{"compound": "TiV2O4", "space_group": "P63mc", "method": "r2SCAN+U", "total spin moment per formula unit [μB]": 0.00}
{"compound": "rhombohedral potassium tin iodide (KSnI3)", "space_group": "R3c", "method": "r2SCAN+rVV10", "net magnetic moment per f.u. [μ_B]": 0.00}
{"compound": "monoclinic FeLiI4", "space_group": "P2/m", "method": "HSE06 hybrid DFT", "remark": "another spin order may be lower", "magnetic moment per formula unit [μB]": 5.00}
{"compound": "hexagonal Zr3O", "space_group": "P6_3/mcm", "method": "r2SCAN meta-GGA", "total magnetic moment [μB per formula unit]": 0.00}
{"compound": "LiVSiO5", "space_group": "Cmme", "method": "r2SCAN+U", "total spin moment [μB per formula unit]": 0.00}
{"compound": "tetragonal In11Cu9Se20", "space_group": "I-4", "method": "r2SCAN+rVV10", "magnetic moment [μB per formula unit]": 0.00}
{"compound": "monoclinic Ni5Ba2Ge4", "space_group": "C2/m", "method": "r2SCAN meta-GGA", "total magnetic moment [μB/formula unit]": 0.00}
{"compound": "Li3PdSi", "space_group": "P63/mmc", "method": "r2SCAN meta-GGA", "magnetic moment per formula unit [μB]": 0.00}
{"compound": "RbIn3O5", "space_group": "Pnma", "method": "HSE06 hybrid DFT", "magnetic moment [μB/formula unit]": 0.00}
{"compound": "monoclinic Pd2NiNa2", "space_group": "C2/m", "method": "SOGGA", "remark": "another spin order may be lower", "net magnetic moment [μB per formula unit]": 0.51}
{"compound": "orthorhombic InCdPS", "space_group": "Pmn2_1", "method": "HSE06 hybrid DFT", "magnetic moment per formula unit [μB]": 0.00}
{"compound": "hexagonal yttrium(III) chloride (YCl3)", "space_group": "P6_3/m", "method": "vdW-DF-cx", "total spin moment [μB/formula unit]": 0.00}
{"compound": "V4Mn7NiGa4", "space_group": "P-43m", "method": "BEEF-vdW", "remark": "doubtful; another spin order may be lower", "total spin moment per formula unit [μB]": 8.09}
{"compound": "tetragonal plutonium(IV) oxide (PuO2)", "space_group": "I4_1/amd", "method": "HSE06 hybrid DFT", "remark": "another spin order may be lower", "magnetic moment [μB/formula unit]": 4.00}
{"compound": "hexagonal Sn6Ni6La", "space_group": "P6/mmm", "method": "DFT (PBE)", "net magnetic moment [μB per formula unit]": 0.00}
{"compound": "KAs4O6(N3)", "space_group": "P6/mmm", "method": "r2SCAN+rVV10", "magnetic moment [μB/formula unit]": 0.00}
{"compound": "pyrite-type MgSe2", "method": "r2SCAN+rVV10", "net magnetic moment per f.u. [μ_B]": 0.00}
{"compound": "CdSb2", "space_group": "Pna21", "method": "r2SCAN meta-GGA", "magnetic moment per formula unit [μB]": 0.00}
{"compound": "orthorhombic Cu6Pd5Co", "space_group": "Immm", "method": "r2SCAN meta-GGA", "net moment per formula unit [μB]": 0.00}
{"compound": "MnNiAs2O6", "space_group": "R3m", "method": "DFT-LDA", "remark": "another spin order may be lower", "magnetic moment [μB/formula unit]": 5.00}
{"compound": "CrAu4", "space_group": "I4/m", "method": "HSE06 hybrid DFT", "remark": "not the ground state", "magnetic moment per formula unit [μB]": 4.34}
{"compound": "orthorhombic Fe2CTe", "space_group": "Pmc2_1", "method": "SCAN", "remark": "another spin order may be lower", "total magnetic moment per formula unit [μB]": 1.88}
{"compound": "LiMgMn6O8", "space_group": "Fm-3m", "method": "r2SCAN meta-GGA", "total spin moment [μB per formula unit]": 9.59}
{"compound": "orthorhombic NiFe5", "space_group": "Cmmm", "method": "r2SCAN meta-GGA", "magnetic moment [μB per formula unit]": 14.61}
{"compound": "monoclinic Ni3Ta", "method": "B3LYP", "net moment [μB/formula unit]": 0.00}
{"compound": "beta-uranium disilicide", "space_group": "P6/mmm", "method": "DFT (PBEsol)", "net moment [μB/formula unit]": 0.00}
{"compound": "wolframite-type nickel(II) tungstate", "method": "r2SCAN meta-GGA", "remark": "other calculations of this phase find no net moment", "magnetic moment per formula unit [μB]": 2.00}
{"compound": "hexagonal Ni3Mn3SbP2", "space_group": "P-6", "method": "DFT (PBE)", "remark": "another spin order may be lower", "net magnetic moment [μB per formula unit]": 7.27}
{"compound": "SrCaO2", "space_group": "R-3m", "method": "r2SCAN meta-GGA", "total spin moment [μB/formula unit]": 0.00}
{"compound": "Ag18Bi5RhSe18", "space_group": "P1", "method": "HSEsol", "total spin moment per formula unit [μB]": 0.00}
{"compound": "orthorhombic HfPd2O6", "space_group": "Pbcn", "method": "r2SCAN meta-GGA", "net moment per formula unit [μB]": 0.00}
{"compound": "CuTa2O6", "space_group": "P-421m", "method": "HLE17", "remark": "another spin order may be lower", "net moment [μB/formula unit]": 1.00}